Calculated properties

ordered Hg₀.₅Zn₀.₅O in I4̄2d, no. 122 by r2SCAN meta-GGA => unit cell volume 229.8 Å³, number of atoms in the cell 16, volume per atom 14.36 Å³
zinc blende AlSb by DFT-LDA => unit cell volume (Z = 4) 230.4 Å³